Computed values

r2SCAN meta-GGA run on CaTiSeO6 [P-31c] finished: shear modulus G = 57.6 GPa, E = 149 GPa, lateral contraction ratio ν = 0.29, volumetric mass density = 4.05 g cm⁻³, modulus of hydrostatic compression = 108 GPa, universal elastic anisotropy index = 1.1